First-principles data

WC-type NbN (space group P6̄m2, #187), at 7.5 GPa by PBEsol → wavenumber of the lowest-lying optical phonon at the Brillouin zone centre (negative if imaginary) 545.2 cm-1, mean linear thermal expansivity at room temperature 3.691 10⁻⁶/K, in-plane (⊥ c) coefficient of linear thermal expansion at room temperature 3.879 10⁻⁶/K, linear thermal expansion coefficient parallel to the c axis at room temperature 3.316 10⁻⁶/K, heat-capacity-weighted average of the mode Grüneisen parameters at room temperature 1.437, constant-pressure heat capacity (Cp) at room temperature 35.88 J/(mol K) [measured: NbN (cubic, Fm-3m) at ambient pressure: linear thermal expansion coefficient = 10.1 10⁻⁶/K (293 to 1273 K); NbN (phase not stated) at ambient pressure: linear thermal expansion coefficient = 10.1 10⁻⁶/K (293 to 543 K), heat capacity = 38.99 J/(mol K) (298.15 K)]
RuIr (space group P4/mmm, #123) by PBEsol → wavenumber of the lowest-lying optical phonon at the Brillouin zone centre (negative if imaginary) 158.5 cm-1, mean linear thermal expansivity at room temperature 6.378 10⁻⁶/K, in-plane (⊥ c) coefficient of linear thermal expansion at room temperature 6.038 10⁻⁶/K, linear thermal expansion coefficient parallel to the c axis at room temperature 7.057 10⁻⁶/K, heat-capacity-weighted average of the mode Grüneisen parameters at room temperature 2.408, constant-pressure heat capacity (Cp) at room temperature 49.10 J/(mol K)
ordered In₀.₇₅Al₀.₂₅As₀.₅P₀.₅ (space group Fmm2, #42) by r2SCAN → wavenumber of the lowest-lying optical phonon at the Brillouin zone centre (negative if imaginary) 68.59 cm-1, mean linear thermal expansivity at room temperature 4.698 10⁻⁶/K, heat-capacity-weighted average of the mode Grüneisen parameters at room temperature 0.648, constant-pressure heat capacity (Cp) at room temperature 45.56 J/(mol K), entropy (298.15 K) 64.10 J/(mol K)
RhPt (space group P4/nmm, #129) by PET-OMAD-S (machine-learned potential) → wavenumber of the lowest-lying optical phonon at the Brillouin zone centre (negative if imaginary) 92.39 cm-1, mean linear thermal expansivity at room temperature 7.932 10⁻⁶/K, heat-capacity-weighted average of the mode Grüneisen parameters at room temperature 2.419, constant-pressure heat capacity (Cp) at room temperature 48.36 J/(mol K), entropy (298.15 K) 69.14 J/(mol K)
ordered Hf₀.₅Ti₀.₅O₂ (space group P2/c, #13) by r2SCAN → wavenumber of the lowest-lying optical phonon at the Brillouin zone centre (negative if imaginary) 111.5 cm-1, mean linear thermal expansivity at room temperature 2.679 10⁻⁶/K, heat-capacity-weighted average of the mode Grüneisen parameters at room temperature 0.636, constant-pressure heat capacity (Cp) at room temperature 56.01 J/(mol K), entropy (298.15 K) 54.60 J/(mol K)
Ba₂ZrSnO₆ (space group I4/m, #87) by PET-OMAD-S (machine-learned potential) → wavenumber of the lowest-lying optical phonon at the Brillouin zone centre (negative if imaginary) 41.73 cm-1, mean linear thermal expansivity at room temperature 8.853 10⁻⁶/K, in-plane (⊥ c) coefficient of linear thermal expansion at room temperature 8.683 10⁻⁶/K, linear thermal expansion coefficient parallel to the c axis at room temperature 9.192 10⁻⁶/K, heat-capacity-weighted average of the mode Grüneisen parameters at room temperature 1.666, constant-pressure heat capacity (Cp) at room temperature 211.2 J/(mol K)
Ga₂Al₂As₃Bi (space group Cmm2, #35) by r2SCAN → wavenumber of the lowest-lying optical phonon at the Brillouin zone centre (negative if imaginary) 61.91 cm-1, mean linear thermal expansivity at room temperature 5.361 10⁻⁶/K, heat-capacity-weighted average of the mode Grüneisen parameters at room temperature 0.678, constant-pressure heat capacity (Cp) at room temperature 183.92 J/(mol K), entropy (298.15 K) 261.60 J/(mol K)
Te (space group P3121), at 1 GPa by r2SCAN → wavenumber of the lowest-lying optical phonon at the Brillouin zone centre (negative if imaginary) 88.34 cm-1, mean linear thermal expansivity at room temperature 19.33 10⁻⁶/K, in-plane (⊥ c) coefficient of linear thermal expansion at room temperature 29.55 10⁻⁶/K, heat-capacity-weighted average of the mode Grüneisen parameters at room temperature 1.066, constant-pressure heat capacity (Cp) at room temperature 24.96 J/(mol K), entropy (298.15 K) 49.12 J/(mol K) [measured: Te (P3121) at ambient pressure: Grüneisen parameter = 1.44 (from thermal expansion, bulk modulus and heat capacity), heat capacity = 25.7 J/(mol K) (293 K); Te (hexagonal, P3121) at ambient pressure: linear thermal expansion coefficient = 16.8 10⁻⁶/K (293 K), standard entropy = 11.88 cal/(mol K); Te (trigonal, P3121) at ambient pressure: linear thermal expansion coefficient = 27.5 10⁻⁶/K (in the basal plane, 303 K)]
HfSi (space group Cmcm, #63) by r2SCAN → wavenumber of the lowest-lying optical phonon at the Brillouin zone centre (negative if imaginary) 117.8 cm-1, mean linear thermal expansivity at room temperature 7.347 10⁻⁶/K, heat-capacity-weighted average of the mode Grüneisen parameters at room temperature 1.641, constant-pressure heat capacity (Cp) at room temperature 44.76 J/(mol K), entropy (298.15 K) 54.04 J/(mol K)
Al₂O₃ (space group R3̄, #148) by PBEsol → wavenumber of the lowest-lying optical phonon at the Brillouin zone centre (negative if imaginary) 277.3 cm-1, mean linear thermal expansivity at room temperature 5.503 10⁻⁶/K, in-plane (⊥ c) coefficient of linear thermal expansion at room temperature 5.657 10⁻⁶/K, linear thermal expansion coefficient parallel to the c axis at room temperature 5.197 10⁻⁶/K, heat-capacity-weighted average of the mode Grüneisen parameters at room temperature 1.081, constant-pressure heat capacity (Cp) at room temperature 81.20 J/(mol K) [measured: Al2O3 (alumina): heat capacity = 78 J/(mol K) (ceramic, 300 K); Al2O3 (corundum, R-3c): linear thermal expansion coefficient = 7.9 10⁻⁶/K (single crystal, in the basal plane, 298 to 1273 K); Al2O3 (phase not stated): Grüneisen parameter = 1.3; Al2O3 (sapphire, R-3c): linear thermal expansion coefficient = 8.8 10⁻⁶/K (single crystal, along c); Al2O3 (α, R-3c): linear thermal expansion coefficient = 8.3 10⁻⁶/K (298 to 1273 K)]
In2SbBi (space group P-4m2) by PBEsol → wavenumber of the lowest-lying optical phonon at the Brillouin zone centre (negative if imaginary) 26.69 cm-1, mean linear thermal expansivity at room temperature 4.424 10⁻⁶/K, heat-capacity-weighted average of the mode Grüneisen parameters at room temperature 0.465, constant-pressure heat capacity (Cp) at room temperature 97.44 J/(mol K), entropy (298.15 K) 191.24 J/(mol K)
MgAgAs-type LuNiSb by PET-OMAD-S (machine-learned potential) → wavenumber of the lowest-lying optical phonon at the Brillouin zone centre (negative if imaginary) 156.0 cm-1, mean linear thermal expansivity at room temperature 11.22 10⁻⁶/K, heat-capacity-weighted average of the mode Grüneisen parameters at room temperature 1.738, constant-pressure heat capacity (Cp) at room temperature 73.17 J/(mol K), entropy (298.15 K) 112.32 J/(mol K)
Mg₂SrO₃ (space group P3̄m1, #164) by PET-OMAD-S (machine-learned potential) → wavenumber of the lowest-lying optical phonon at the Brillouin zone centre (negative if imaginary) 129.0 cm-1, mean linear thermal expansivity at room temperature 12.67 10⁻⁶/K, in-plane (⊥ c) coefficient of linear thermal expansion at room temperature 7.105 10⁻⁶/K, linear thermal expansion coefficient parallel to the c axis at room temperature 23.80 10⁻⁶/K, heat-capacity-weighted average of the mode Grüneisen parameters at room temperature 1.632, constant-pressure heat capacity (Cp) at room temperature 125.76 J/(mol K)
CdIn₂SnO₆ (space group R3̄, #148) by PBEsol → wavenumber of the lowest-lying optical phonon at the Brillouin zone centre (negative if imaginary) 85.32 cm-1, mean linear thermal expansivity at room temperature 4.833 10⁻⁶/K, heat-capacity-weighted average of the mode Grüneisen parameters at room temperature 0.759, constant-pressure heat capacity (Cp) at room temperature 202.6 J/(mol K), entropy (298.15 K) 223.2 J/(mol K)
Sr₂BiI (space group R3̄m, #166) by r2SCAN → wavenumber of the lowest-lying optical phonon at the Brillouin zone centre (negative if imaginary) 46.44 cm-1, mean linear thermal expansivity at room temperature 24.23 10⁻⁶/K, in-plane (⊥ c) coefficient of linear thermal expansion at room temperature 20.06 10⁻⁶/K, linear thermal expansion coefficient parallel to the c axis at room temperature 32.56 10⁻⁶/K, heat-capacity-weighted average of the mode Grüneisen parameters at room temperature 1.635, constant-pressure heat capacity (Cp) at room temperature 101.88 J/(mol K)
ordered AlP₀.₂₅As₀.₅Sb₀.₂₅ (space group Pmm2, #25) by PBEsol → wavenumber of the lowest-lying optical phonon at the Brillouin zone centre (negative if imaginary) 65.25 cm-1, mean linear thermal expansivity at room temperature 3.670 10⁻⁶/K, heat-capacity-weighted average of the mode Grüneisen parameters at room temperature 0.498, constant-pressure heat capacity (Cp) at room temperature 43.98 J/(mol K), entropy (298.15 K) 55.18 J/(mol K)